Q: What does r2SCAN give for Cu4AsTe3 in Pmm2?
A: The magnetic moment per formula unit is 0.00 μB.

Task: estimate the r2SCAN result for LiMnS2 in I-42d, tetragonal.
Answer: magnetic moment 4.0 μB/formula unit

Q: What does PBE give for BeGa2Ir2Nb2 in I-42d, tetragonal?
A: The magnetic moment is 0.00 μB/formula unit.

Q: What does r2SCAN give for BaBi4CaMg4 in P-3m1, trigonal?
A: The total spin moment per formula unit is 0.00 μB.

Q: What does vdW-DF3-opt2 give for Tl3GeS3 in C2/m?
A: The total magnetic moment per formula unit is 0.00 μB.

Task: estimate the r2SCAN result for CaNi in Cmcm, orthorhombic.
Answer: magnetic moment 0.00 μB per formula unit

Task: estimate the HSEsol result for AgGaSi2P4 in I-4.
Answer: net magnetic moment 0.00 μB/formula unit

Q: What does r2SCAN give for Se3Ta5W in Pmmn, orthorhombic?
A: The net magnetisation per formula unit is 0.00 μB.